## TlTeI3 (P1)
DFT (r2SCAN) results
theoretical density: 5.38 g cm⁻³
decomposition energy (negative if stable): 48 meV per atom
cohesive energy per atom: 1.98 eV atom⁻¹

## Sn7PtCs8I8O48 (P312)
r2SCANh results
theoretical density: 4.91 g cm⁻³